1. PtPb2 in Fm-3m, (110) surface: PET-MAD, on a structure that it relaxed and DFT didn't MLIP adsorption energy E_ads of H at the MLIP-relaxed geometry -0.35 eV